1. ScMn₆Al₆ (Imm2): r2SCAN meta-GGA energy above the convex hull 51 meV per atom, cohesive energy of the solid 3.75 eV per atom, DOS at E_F 0.46 per eV per atom, unenhanced Sommerfeld coefficient γ 14.0 mJ/(mol K²), density 4.54 g/cm^3
2. FeCoPd4 (C2/m): r2SCAN meta-GGA energy above the convex hull 32 meV per atom, cohesive energy of the solid 4.39 eV per atom, DOS at E_F 0.49 per eV per atom, unenhanced Sommerfeld coefficient γ 6.84 mJ/(mol K²), density 10.69 g/cm^3
3. Y₂Ni₃Al (P6₃/mmc): r2SCAN meta-GGA energy above the convex hull 42 meV per atom, cohesive energy of the solid 4.76 eV per atom, DOS at E_F 0.72 per eV per atom, unenhanced Sommerfeld coefficient γ 10.14 mJ/(mol K²), density 6.52 g/cm^3
4. LaNi₂Al (P6₃/mmc): r2SCAN meta-GGA energy above the convex hull 6 meV per atom, cohesive energy of the solid 4.70 eV per atom, DOS at E_F 0.71 per eV per atom, unenhanced Sommerfeld coefficient γ 6.68 mJ/(mol K²), density 6.36 g/cm^3
5. Ti₂CoCu (P4/mmm): r2SCAN meta-GGA energy above the convex hull 56 meV per atom, cohesive energy of the solid 4.72 eV per atom, DOS at E_F 0.50 per eV per atom, unenhanced Sommerfeld coefficient γ 4.68 mJ/(mol K²), density 6.52 g/cm^3
6. Pd9PtIn2 (P4/mmm): r2SCAN meta-GGA energy above the convex hull 21 meV per atom, cohesive energy of the solid 4.28 eV per atom, DOS at E_F 1.00 per eV per atom, unenhanced Sommerfeld coefficient γ 28.3 mJ/(mol K²), density 12.25 g/cm^3, formation energy with SOC -0.332 eV per atom
7. HfTiPd₂ (P2₁/m): r2SCAN meta-GGA energy above the convex hull 61 meV per atom, cohesive energy of the solid 5.40 eV per atom, DOS at E_F 0.82 per eV per atom, unenhanced Sommerfeld coefficient γ 7.72 mJ/(mol K²), density 10.87 g/cm^3, formation energy with SOC -0.594 eV per atom
8. YFe12B6 (R-3m): r2SCAN meta-GGA energy above the convex hull 73 meV per atom, cohesive energy of the solid 5.31 eV per atom, DOS at E_F 0.56 per eV per atom, unenhanced Sommerfeld coefficient γ 25.1 mJ/(mol K²), density 6.90 g/cm^3
9. La₂Pd₃Ge (Fmmm): r2SCAN meta-GGA energy above the convex hull 73 meV per atom, cohesive energy of the solid 4.88 eV per atom, DOS at E_F 0.70 per eV per atom, unenhanced Sommerfeld coefficient γ 9.84 mJ/(mol K²), density 8.12 g/cm^3
10. Zr₅NbRu₄ (P4/mmm): r2SCAN meta-GGA energy above the convex hull 26 meV per atom, cohesive energy of the solid 6.56 eV per atom, DOS at E_F 0.45 per eV per atom, unenhanced Sommerfeld coefficient γ 10.7 mJ/(mol K²), density 8.83 g/cm^3
11. Lu5In3O (I4/mcm): r2SCAN meta-GGA energy above the convex hull 0.0 meV per atom, cohesive energy of the solid 4.65 eV per atom, DOS at E_F 0.24 per eV per atom, unenhanced Sommerfeld coefficient γ 5.13 mJ/(mol K²), density 9.48 g/cm^3
12. ScHf (R3̄m): r2SCAN meta-GGA energy above the convex hull 53 meV per atom, cohesive energy of the solid 5.15 eV per atom, DOS at E_F 1.02 per eV per atom, unenhanced Sommerfeld coefficient γ 4.78 mJ/(mol K²), density 7.89 g/cm^3, formation energy with SOC 0.047 eV per atom
13. MnAu7 (Fm-3m): r2SCAN meta-GGA energy above the convex hull 43 meV per atom, cohesive energy of the solid 3.48 eV per atom, DOS at E_F 0.36 per eV per atom, unenhanced Sommerfeld coefficient γ 6.88 mJ/(mol K²), density 17.13 g/cm^3, formation energy with SOC -0.087 eV per atom
14. Ca2Pt5Au5 (Pmmm): r2SCAN meta-GGA energy above the convex hull 25 meV per atom, cohesive energy of the solid 4.65 eV per atom, DOS at E_F 0.38 per eV per atom, unenhanced Sommerfeld coefficient γ 10.8 mJ/(mol K²), density 14.61 g/cm^3, formation energy with SOC -0.506 eV per atom
15. Zr2NbBi (P4/mmm): r2SCAN meta-GGA energy above the convex hull 70 meV per atom, cohesive energy of the solid 5.27 eV per atom, DOS at E_F 0.58 per eV per atom, unenhanced Sommerfeld coefficient γ 5.52 mJ/(mol K²), density 9.16 g/cm^3, formation energy with SOC -0.218 eV per atom
16. CaRh2Ga2 (P4/mbm): r2SCAN meta-GGA energy above the convex hull 88 meV per atom, cohesive energy of the solid 4.42 eV per atom, DOS at E_F 0.32 per eV per atom, unenhanced Sommerfeld coefficient γ 3.75 mJ/(mol K²), density 7.97 g/cm^3
17. Pd₄Cu₃Zn (I4/mmm): r2SCAN meta-GGA energy above the convex hull 0.0 meV per atom, cohesive energy of the solid 3.98 eV per atom, DOS at E_F 0.23 per eV per atom, unenhanced Sommerfeld coefficient γ 4.32 mJ/(mol K²), density 10.59 g/cm^3; vs experiment: Pd4Cu3Zn (bortnikovite, tetragonal, P4/mmm): density 11.16 g/cm³ (calculated from X-ray cell, natural mineral)
18. CuMgSe₂ (P3m1): r2SCAN meta-GGA energy above the convex hull 117 meV per atom, cohesive energy of the solid 3.39 eV per atom, DOS at E_F 0.57 per eV per atom, unenhanced Sommerfeld coefficient γ 5.36 mJ/(mol K²), density 4.39 g/cm^3
19. MgAg2Au2 (C2/m): r2SCAN meta-GGA energy above the convex hull 24 meV per atom, cohesive energy of the solid 3.13 eV per atom, DOS at E_F 0.27 per eV per atom, unenhanced Sommerfeld coefficient γ 3.15 mJ/(mol K²), density 12.13 g/cm^3, formation energy with SOC -0.268 eV per atom
20. Mg₄AgAl (I422): r2SCAN meta-GGA energy above the convex hull 31 meV per atom, cohesive energy of the solid 2.28 eV per atom, DOS at E_F 0.38 per eV per atom, unenhanced Sommerfeld coefficient γ 5.28 mJ/(mol K²), density 3.12 g/cm^3
21. Nb₂Mo₂AlC₃ (P6₃/mmc): r2SCAN meta-GGA energy above the convex hull 29 meV per atom, cohesive energy of the solid 6.74 eV per atom, DOS at E_F 0.48 per eV per atom, unenhanced Sommerfeld coefficient γ 9.12 mJ/(mol K²), density 7.33 g/cm^3
22. WFe6Al5 (Cmmm): r2SCAN meta-GGA energy above the convex hull 75 meV per atom, cohesive energy of the solid 4.64 eV per atom, DOS at E_F 0.52 per eV per atom, unenhanced Sommerfeld coefficient γ 14.8 mJ/(mol K²), density 7.43 g/cm^3, formation energy with SOC -0.143 eV per atom
23. BaPd₂Ga₅ (Immm): r2SCAN meta-GGA energy above the convex hull 36 meV per atom, cohesive energy of the solid 3.62 eV per atom, DOS at E_F 0.29 per eV per atom, unenhanced Sommerfeld coefficient γ 5.52 mJ/(mol K²), density 7.34 g/cm^3
24. InBi₂ (P6/mmm): r2SCAN+rVV10 energy above the convex hull 101 meV per atom, cohesive energy of the solid 2.51 eV per atom, DOS at E_F 0.47 per eV per atom, unenhanced Sommerfeld coefficient γ 3.33 mJ/(mol K²), density 9.67 g/cm^3, formation energy with SOC 0.080 eV per atom
25. MnPd₂Cu₃ (Fddd): r2SCAN meta-GGA energy above the convex hull 55 meV per atom, cohesive energy of the solid 4.05 eV per atom, DOS at E_F 0.33 per eV per atom, unenhanced Sommerfeld coefficient γ 4.62 mJ/(mol K²), density 9.58 g/cm^3
26. PrPt₅ (P6/mmm): r2SCAN meta-GGA (remark: 4f levels left out) energy above the convex hull 0.0 meV per atom, DOS at E_F 0.66 per eV per atom, unenhanced Sommerfeld coefficient γ 9.36 mJ/(mol K²), density 16.68 g/cm^3, formation energy with SOC -0.746 eV per atom
27. SrNi₂Ga₂ (I4/mmm): r2SCAN meta-GGA energy above the convex hull 49 meV per atom, cohesive energy of the solid 3.75 eV per atom, DOS at E_F 0.68 per eV per atom, unenhanced Sommerfeld coefficient γ 8.05 mJ/(mol K²), density 6.30 g/cm^3
28. Ba2Pd3In4Sn (P-4m2): r2SCAN meta-GGA energy above the convex hull 61 meV per atom, cohesive energy of the solid 3.55 eV per atom, DOS at E_F 0.59 per eV per atom, unenhanced Sommerfeld coefficient γ 13.9 mJ/(mol K²), density 7.54 g/cm^3, formation energy with SOC -0.624 eV per atom
29. Sc₄MgAl₃ (P4/mmm): r2SCAN meta-GGA energy above the convex hull 6 meV per atom, cohesive energy of the solid 3.96 eV per atom, DOS at E_F 0.54 per eV per atom, unenhanced Sommerfeld coefficient γ 10.24 mJ/(mol K²), density 2.96 g/cm^3
30. Y₈SnBi₅ (I4̄): r2SCAN+rVV10 energy above the convex hull 41 meV per atom, cohesive energy of the solid 4.60 eV per atom, DOS at E_F 0.43 per eV per atom, unenhanced Sommerfeld coefficient γ 14.0 mJ/(mol K²), density 7.63 g/cm^3, formation energy with SOC -0.935 eV per atom
31. Li₂SbSe₃ (C2/m): r2SCAN meta-GGA energy above the convex hull 33 meV per atom, cohesive energy of the solid 3.02 eV per atom, DOS at E_F 0.28 per eV per atom, unenhanced Sommerfeld coefficient γ 4.02 mJ/(mol K²), density 4.82 g/cm^3, formation energy with SOC -0.803 eV per atom
32. Mg₃NiRh₂In₃ (P6̄2m): r2SCAN meta-GGA energy above the convex hull 75 meV per atom, cohesive energy of the solid 3.44 eV per atom, DOS at E_F 0.41 per eV per atom, unenhanced Sommerfeld coefficient γ 8.73 mJ/(mol K²), density 7.24 g/cm^3